DFT results

r2SCAN shifted to the HSE06 gap gives BaGaNpO6 (space group P312) a refractive index at long wavelengths of 2.02, an electronic permittivity of 4.09, a refractive index at 589 nm of 2.10, a birefringence at long wavelengths of 0.104, a birefringence at 589 nm of 0.124 and a Abbe number of 16.
r2SCAN+rVV10 shifted to the HSE06 gap predicts that CeIClF (space group R3m) has a refractive index at long wavelengths of 1.83, an electronic permittivity of 3.35, a refractive index at 589 nm of 1.86, a birefringence at long wavelengths of 0.004, a birefringence at 589 nm of 0.005 and a Abbe number of 43.
r2SCAN shifted to the HSE06 gap predicts that Ra3In2UO9 (space group P-3m1) has a refractive index at long wavelengths of 2.03, an electronic permittivity of 4.14, a refractive index at 589 nm of 2.08, a birefringence at long wavelengths of 0.013, a birefringence at 589 nm of 0.015 and a Abbe number of 29.
r2SCAN+rVV10 shifted to the HSE06 gap gives Cs3Mg2Cl7 (space group I4/mmm) a refractive index at long wavelengths of 1.69, an electronic permittivity of 2.86, a refractive index at 589 nm of 1.71, a birefringence at long wavelengths of 0.002, a birefringence at 589 nm of 0.002 and a Abbe number of 50.
r2SCAN+rVV10 shifted to the HSE06 gap predicts that BaCuSbSe3 (space group P2_1/m) has a refractive index at long wavelengths of 3.08, an electronic permittivity of 9.51, a refractive index at 589 nm of 3.69, a birefringence at long wavelengths of 0.172, a birefringence at 589 nm of 0.446 and an onset of direct absorption at 1 per μm of 1.97 eV.
r2SCAN+U shifted to the HSE06 gap gives Be3Mn4Si3O12Te (space group P-43n) a refractive index at long wavelengths of 1.80, an electronic permittivity of 3.24, a refractive index at 589 nm of 1.84, a Abbe number of 30, an onset of direct absorption at 1 per μm of 4.54 eV and a theoretical onset above band gap of 0.11 eV.
r2SCAN+rVV10 shifted to the HSE06 gap predicts that (H3O)(HF)F (space group P2_1/c) has a refractive index at long wavelengths of 1.37, an electronic permittivity of 1.89, a refractive index at 589 nm of 1.38, a birefringence at long wavelengths of 0.042, a birefringence at 589 nm of 0.043 and a Abbe number of 130.
r2SCAN shifted to the HSE06 gap + SOC gives Rb2AgBiF6 (space group P2_1/c) a refractive index at long wavelengths of 1.63, an electronic permittivity of 2.65, a refractive index at 589 nm of 1.66, a birefringence at long wavelengths of 0.003, a birefringence at 589 nm of 0.003 and a Abbe number of 26.
r2SCAN+U+rVV10 shifted to the HSE06 gap gives TiH2Br3 (space group P6_3/mmc) a refractive index at long wavelengths of 1.92, an electronic permittivity of 3.69, a refractive index at 589 nm of 2.01, a birefringence at long wavelengths of 0.158, a birefringence at 589 nm of 0.192 and an onset of direct absorption at 1 per μm of 3.59 eV.
r2SCAN+rVV10 shifted to the HSE06 gap gives FeSbO2At (space group P21/m) a refractive index at long wavelengths of 2.41, an electronic permittivity of 5.79, a refractive index at 589 nm of 2.61, a birefringence at long wavelengths of 0.093, a birefringence at 589 nm of 0.849 and an onset of direct absorption at 1 per μm of 1.85 eV.
r2SCAN shifted to the HSE06 gap gives GaTaO4 (space group I4_1md) a refractive index at long wavelengths of 2.10, an electronic permittivity of 4.39, a refractive index at 589 nm of 2.14, a birefringence at long wavelengths of 0.097, a birefringence at 589 nm of 0.100 and a Abbe number of 33.
r2SCAN+rVV10 shifted to the HSE06 gap gives Na5H29I2O24 (space group P-1) a refractive index at long wavelengths of 1.54, an electronic permittivity of 2.37, a refractive index at 589 nm of 1.56, a birefringence at long wavelengths of 0.042, a birefringence at 589 nm of 0.046 and a Abbe number of 43.